First-principles data

Compound; Space group; System; Theory; Result
CuLa3Se7Sn; P6_3, No. 173; Se vacancy, 6c site (0.09, 0.57, 0.75), most favorable growth conditions for this defect; r2SCAN+rVV10 with HSE06 band edges; formation energy (charge +2, Fermi level at VBM) 0.04 eV
Ag8InSn2; C2/m, No. 12; -; GGA-PBEsol; incompressibility 96 GPa